Simulation summary

Formula & Symmetry & Functional & Result \\
\hline
Zn$_{2}$Sn$_{2}$SbP$_{3}$ & C2 & the study of doping limits (r2SCAN+rVV10, against HSE06's band edges) & n-type doping limit below the conduction-band bottom 0.203 eV; p-type doping limit above the valence-band top -0.23 eV \\
BaSn3O4 & P-62c & the study of doping limits (r2SCAN, against HSE06's band edges) & n-type doping limit below the conduction-band bottom 0.52 eV; p-type doping limit above the valence-band top 0.22 eV; lower doping limit 0.22 eV \\
Li2CdSnS4 & Pmn21 & the study of doping limits (r2SCAN, against HSE06's band edges) & n-type doping limit below the conduction-band bottom 0.58 eV; p-type doping limit above the valence-band top 1.01 eV \\
Sn$_{3}$GeO$_{8}$ & Immm & the study of doping limits (r2SCAN, against HSE06's band edges) & n-type doping limit below the conduction-band bottom -2.14 eV; p-type doping limit above the valence-band top 0.79 eV \\
Cu$_{9}$SbAs$_{2}$S$_{12}$ & I$\bar{4}$2m & the study of doping limits (r2SCAN, against HSE06's band edges) & n-type doping limit below the conduction-band bottom -0.006 eV; p-type doping limit above the valence-band top -1.16 eV \\